## CaLu<sub>3</sub>Pd<sub>4</sub> in Im-3m, No. 229
DFT (r2SCAN) results
magnetic moment: 0.00 μB per formula unit

## CrMn₂CSi in I4/mcm, no. 140
DFT (PBE) results
remark: another spin order may be lower
magnetic moment: 1.5 μB/formula unit

## manganese ditelluride in Pnnm, No. 58
v2-sregTM results
magnetic moment: 0.00 μB/formula unit

## Li<sub>4</sub>Fe<sub>3</sub>Cr<sub>3</sub>V<sub>2</sub>O<sub>16</sub> in P-1, No. 2
r²SCAN+U results
magnetic moment: 0.00 μB per formula unit

## Ti<sub>3</sub>MnPt<sub>2</sub>Si<sub>3</sub> in Amm2, No. 38
DFT (r2SCAN) results
magnetic moment: 1.49 μB per formula unit

## magnesium thiochromite in P-3m1, No. 164
r²SCAN+rVV10 results
total spin moment: 6.00 μB/formula unit

## Sc13S16 in R-3m
DFT (r2SCAN) results
total spin moment per formula unit: 0.00 μB

## C15 GdRh<sub>2</sub>
DFT (PBE) results
magnetic moment: 6.98 μB per formula unit

## BaSr2Pb2Sn4 in C2/m
r²SCAN+rVV10 results
total magnetic moment: 0.00 μB per formula unit

## CoAl<sub>3</sub>O<sub>6</sub> in P2, No. 3
DFT (r2SCAN) results
net magnetic moment: 0.00 μB/formula unit

## Mg5Co6Al in Immm
r²SCAN+rVV10 results
remark: another spin order may be lower
total spin moment: 8.21 μB per formula unit

## Ba<sub>2</sub>Sc<sub>2</sub>Se<sub>5</sub> in P-3m1, No. 164
DFT (r2SCAN) results
magnetic moment: 0.00 μB per formula unit

## NaLiO<sub>2</sub> in P6<sub>3</sub>/mmc, No. 194
DFT (r2SCAN) results
magnetic moment per formula unit: 0.00 μB

## Sr2LuFeO5 in Ima2
DFT (r2SCAN) results
net magnetic moment: 0.00 μB per formula unit

## Cd<sub>2</sub>(SO<sub>3</sub>)(SO<sub>4</sub>) in Pm, No. 6
DFT (r2SCAN) results
magnetic moment: 0.00 μB/formula unit

## RhGa<sub>15</sub>Ge<sub>4</sub>Sb<sub>8</sub>Te<sub>4</sub> in Cm, No. 8
r²SCANh results
magnetic moment: 0.67 μB per formula unit

## Ga2AlS4 in P63/mmc
r²SCAN+rVV10 results
total spin moment: 0.00 μB per formula unit

## BaZnP<sub>2</sub>Se<sub>6</sub> in P312, No. 149
hybrid DFT (HSE06) results
magnetic moment per formula unit: 0.00 μB

## SrCaFeTaO<sub>6</sub> in F-43m, No. 216
PW91 results
remark: another spin order may be lower
total magnetic moment: 4.67 μB per formula unit

## Ba<sub>4</sub>Pb<sub>3</sub>BiO<sub>12</sub> in P2/m, No. 10
DFT (r2SCAN) results
total magnetic moment per formula unit: 0.00 Bohr magnetons

## Fe<sub>3</sub>Cu<sub>4</sub> in R3, No. 146
hybrid DFT (HSE06) results
remark: another spin order may be lower
magnetic moment: 9.07 μB per formula unit

## monoclinic manganese(II) metavanadate
r²SCAN+U results
remark: the magnetic order is undecided
total magnetic moment: 5.00 μB/formula unit

## ScIrFeGa in F-43m, No. 216
r²SCAN+SOC results
remark: another spin order may be lower
magnetic moment per formula unit: 2.15 μB

## Na<sub>2</sub>InCrO<sub>4</sub> in C2/m, No. 12
PBE+U results
remark: another spin order may be lower
total magnetic moment: 3.00 μB/formula unit

## lithium calcium germanate in I-42m, No. 121
DFT (PBE) results
total spin moment: 0.00 μB/formula unit

## Ni<sub>4</sub>Ir<sub>2</sub>Pt<sub>3</sub> in C2/m, No. 12
DFT (r2SCAN) results
total spin moment per formula unit: 5.85 μB

## RuIrCo in P3m1, No. 156
AM05 results
total magnetic moment: 0.00 μB/formula unit

## arsenic monosulfide in I-42m, No. 121
r²SCAN+D4 results
magnetic moment: 0.00 μB per formula unit

## V<sub>2</sub>Sn<sub>2</sub>S<sub>7</sub>Se in P3m1, No. 156
DFT (r2SCAN) results
remark: another spin order may be lower
total spin moment: 2.04 μB per formula unit

## AlAcCl<sub>6</sub> in P2<sub>1</sub>/m, No. 11
r²SCAN+rVV10 results
total spin moment: 0.00 μB per formula unit

## Zr<sub>6</sub>Co<sub>2</sub>Au in Immm, No. 71
DFT (r2SCAN) results
total spin moment: 0.00 μB/formula unit

## PrFeSi in P4/nmm
DFT (PBEsol) results
remark: other calculations of this phase find no net moment
magnetic moment per formula unit: 1.86 μB